DFT results

Q: What does rVV10+SOC give for Al2 C3 V5 [R-3m]?
A: The DOS within ~0.2 eV of E_F is 0.521 states/eV per atom.

Q: What does r2SCAN+rVV10 give for CsTlHgSe2 [P2/c]?
A: The average Bader charge of Cs is 0.80 e, the average Bader charge of Tl is 0.41 e, the average Bader charge of Hg is 0.29 e and the average Bader charge of Se is -0.75 e.

Q: What does DD-RSH-CAM give for the point defect Zr_{Dy} in Ag1 Dy3 Ge1 S7 [P6_3] (remark: 4f levels left out)?
A: The (1+/0) donor level above the valence band is 2.16 eV and the (1+/0) donor level below the conduction band is 1.00 eV.

Task: estimate the r2SCAN with HSE06 band edges result for the point defect In_{Si} in Al2 Fe3 Si3 [P-1] (2i position, fractional coordinates 0.46, 0.59, 0.65) (remark: further charges may be stable).
Answer: full width at half maximum of the emission band at 300 K for hole capture at charge -2 0.20 eV

Q: What does r2SCAN give for As1 Se1 Y2 [P4/mmm]?
A: The bare conduction-electron plasma energy E_p is 4.84 eV, the lowest-energy plasmon is 16.69 eV, the total solar absorptance of an opaque surface is 54 %, the light transmittance τ_v of a 10 nm layer is 67 %, the spectral extent of optical hyperbolicity is 0.00 eV and the average imaginary part of the interband relative permittivity (800–2500 nm) is 2.4.

Task: estimate the r2SCAN result for Mg1 Pt4 Si3 Sr2 [P-4m2].
Answer: bare conduction-electron plasma energy E_p 4.33 eV, lowest of the three principal unscreened plasma energies 3.53 eV, lowest-energy plasmon 14.84 eV, localised surface plasmon Q factor (−ε_1/ε_2) for 633 nm light 0.66, total solar absorptance of an opaque surface 38 % and light transmittance τ_v of a 10 nm layer 41 %

Task: estimate the r2SCAN+rVV10 result for Au2 Sb1 Sr2 [Immm].
Answer: EFG V_zz (Sr) 3.91 ×10²¹ V/m², η_Q(Sr) 0.07, abs(C_Q) for Sr 28.8 MHz, highest NQR transition frequency for Sr 4.80 MHz, EFG V_zz (Sb) -21.2 ×10²¹ V/m² and η_Q(Sb) 0.16

Task: estimate the r2SCAN result for Cu1 La1 Pt2 Ti1 [I-4m2].
Answer: calculated VBM–CBM gap 0.0 eV

Task: estimate the r2SCAN result for Ga1 La3 Ni1 [C2/m].
Answer: lightness (L*) 81, CIELAB a* 0.00, CIELAB b* 0.00 and colour coordinate C* (CIELAB) 0.00

Task: estimate the the study of doping limits (r2SCAN+rVV10, against HSE06's band edges) result for As1 Be1 Ge1 P1 [Cc].
Answer: n-type doping limit (E_CBM − E_F) 0.08 eV and p-type doping limit above the VBM -0.31 eV

Task: estimate the r2SCAN+U result for FeAuO4 [I41md] (at 300 K).
Answer: lattice thermal conductivity along the a axis 15 W/m-K, phonon thermal conductivity along b 15 W/m-K and lattice thermal conductivity along [001] 17 W/m-K

Task: estimate the r2SCAN result for the (101) face of Au1 Mn2 [I4/mmm] (top layer Mn, then Au).
Answer: specific surface energy 1.7 J/m²

Q: What does r2SCAN give for Pu1 S3 Sc1 [Pnma]?
A: The hole eff. mass (a direction) is 7.4 m0, the effective hole mass parallel to b is 7.8 m0 and the hole effective mass along the c axis is 11 m0.

Task: estimate the r2SCAN result for In3 Pt12 Zr1 [P4/mmm].
Answer: interband part of Im ε(ω) at a photon energy of 0.5 eV 49, interband part of Im ε(ω) at a photon energy of 0.75 eV 40, interband part of Im ε(ω) at a photon energy of 1 eV 30, interband part of Im ε(ω) at a photon energy of 1.25 eV 25, interband part of Im ε(ω) at a photon energy of 1.5 eV 31 and interband part of Im ε(ω) at a photon energy of 2 eV 39

Task: estimate the BEEF-vdW result for Cu1 Hf1 Rh1 Zn1 [F-43m].
Answer: DOS within ~0.4 eV of E_F 0.638 states/eV per atom

Task: estimate the PBEsol result for Ca1 H4 Mg3 N4 [P2].
Answer: orientationally averaged electronic relative permittivity ε_r,∞ 4.179 and orientationally averaged refractive index in the long-wavelength limit 2.044

Task: estimate the r2SCAN result for the La_{Hf}-V_{O} associate in Hf1 O4 Si1 [I4_1/amd].
Answer: (1+/1-) transition level above the valence band 2.83 eV, (1-/2-) double acceptor level above the valence band 5.66 eV and (2-/3-) triple acceptor level above the valence band 6.32 eV

Q: What does r2SCAN give for Al2 Au5 Y1 [Immm]?
A: The EFG V_zz (Y) is 5.41 ×10²¹ V/m², the η_Q(Y) is 0.54, the EFG V_zz (Al) is 2.73 ×10²¹ V/m², the η_Q(Al) is 0.29, the abs(C_Q) for Al is 9.68 MHz and the highest NQR transition frequency for Al is 2.86 MHz.

Q: What does r2SCAN+rVV10 give for Au1 S1 Zr3 [Cmcm]?
A: The mean atomic volume is 20 Å^3/atom.

Task: estimate the r2SCAN result for the (110) face of C1 Ga2 Ti6 [Fm-3m] (top layer half a plane of Ti, then Ti2Ga2C).
Answer: scalar surface stress ½ Tr f (positive if tensile) 1.2 N/m

Task: estimate the r2SCAN result for La2PdSn2 [C2/m].
Answer: lightness (L*) 73, CIELAB a* -1, CIELAB b* 2 and colour coordinate C* (CIELAB) 3

Q: What does r2SCAN give for Ga1 Rh3 Ti2 [P-3m1]?
A: The DOS at the Fermi level is 0.87 per eV per atom.

Q: What does r2SCAN give for B1 Ca3 O3 Sb1 [P6_3/mmc]?
A: The high-frequency dielectric constant is 4.99, the min ω_opt(Γ) is 75 cm⁻¹ and the highest Γ-point phonon frequency including LO–TO splitting is 1313 cm⁻¹.

Q: What does HSE06 give for Be2 F6 Fe1 [C2/c]?
A: The highest Fe on-site moment magnitude within atom-centered spheres is 3.46 Bohr magnetons.